DFT results

We ran anisotropic Eliashberg theory in r²SCAN on Ti2Tc3 [No. 139] and found that its anisotropic Eliashberg Tc with the r2SCAN functional (incl. SOC correction, if any) is 0.0 K.